Computed values

DFT-r2SCAN gives the magnesium iridium oxide MgIr2O6 in P42/mnm, No. 136 a volume of the unit cell of 189.7 Å³ and a number of formula units Z of 2.
DFT-r2SCAN predicts that PbTiS2 in R-3m has a unit-cell volume (hexagonal axes, Z = 3) of 268.6 Å³.